Compound	Symmetry	Method	Mean atomic volume [Å³/atom]
WMoN4	P1, #1	r²SCAN	15